First-principles data

At the r2SCAN+rVV10 level, Sr<sub>2</sub>AgAu<sub>3</sub>Bi<sub>4</sub> (P-4m2, #115) shows an EFG V<sub>zz</sub> (Sr) of 1.35 ×10²¹ V/m², an EFG asymmetry parameter η at the Sr site of 0.21, a magnitude of the Sr quadrupole coupling constant of 9.95 MHz, a highest Sr NQR frequency of 1.65 MHz, an EFG V<sub>zz</sub> (Ag) of -3.19 ×10²¹ V/m² and an EFG asymmetry parameter η at the Ag site of 0.00. At the DFT (r2SCAN) level, CsLiRe2O8 (P-3m1) shows an EFG V<sub>zz</sub> (Cs) of -7.60 ×10²¹ V/m², an EFG asymmetry parameter η at the Cs site of 0.00, a magnitude of the Cs quadrupole coupling constant of 0.631 MHz, a highest Cs NQR frequency of 0.135 MHz, an EFG V<sub>zz</sub> (Li) of 0.011 ×10²¹ V/m² and an EFG asymmetry parameter η at the Li site of 0.00. At the DFT (r2SCAN) level, Nb<sub>3</sub>PTe<sub>3</sub> (P6<sub>3</sub>/m, #176) shows an EFG V<sub>zz</sub> (Nb) of -3.61 ×10²¹ V/m², an EFG asymmetry parameter η at the Nb site of 0.36, a magnitude of the Nb quadrupole coupling constant of 27.9 MHz, a highest Nb NQR frequency of 4.60 MHz, an EFG V<sub>zz</sub> (P) of -0.07 ×10²¹ V/m² and an EFG asymmetry parameter η at the P site of 0.00. According to DFT (r2SCAN), Mn3Pd2Au (P4/mmm) has an EFG V<sub>zz</sub> (Pd) of 4.27 ×10²¹ V/m², an EFG asymmetry parameter η at the Pd site of 0.00, a magnitude of the Pd quadrupole coupling constant of 68.2 MHz and a highest Pd NQR frequency of 20.5 MHz. According to DFT (r2SCAN), Y<sub>6</sub>C<sub>2</sub>OS<sub>3</sub> (C2/m, #12) has an EFG V<sub>zz</sub> (C) of 0.15 ×10²¹ V/m², an EFG asymmetry parameter η at the C site of 0.03, an EFG V<sub>zz</sub> (O) of 0.07 ×10²¹ V/m², an EFG asymmetry parameter η at the O site of 0.51, a magnitude of the O quadrupole coupling constant of 0.046 MHz and a highest O NQR frequency of 0.013 MHz. According to DFT (r2SCAN), Pd<sub>7</sub>In (I4/mmm, #139) has an EFG V<sub>zz</sub> (In) of -1.17 ×10²¹ V/m², an EFG asymmetry parameter η at the In site of 0.00, a magnitude of the In quadrupole coupling constant of 21.8 MHz and a highest In NQR frequency of 3.64 MHz. According to r2SCAN+U, LiCuF<sub>3</sub> (Cc, #9) has an EFG V<sub>zz</sub> (Li) of 0.068 ×10²¹ V/m², an EFG asymmetry parameter η at the Li site of 0.61, a magnitude of the Li quadrupole coupling constant of 0.066 MHz, a highest Li NQR frequency of 0.035 MHz, an EFG V<sub>zz</sub> (Cu) of -23.2 ×10²¹ V/m² and an EFG asymmetry parameter η at the Cu site of 0.59. At the DFT (r2SCAN) level, TiTa3Ru4 (Pmmm) shows an EFG V<sub>zz</sub> (Ti) of -0.63 ×10²¹ V/m², an EFG asymmetry parameter η at the Ti site of 0.20, a magnitude of the Ti quadrupole coupling constant of 3.77 MHz and a highest Ti NQR frequency of 0.805 MHz.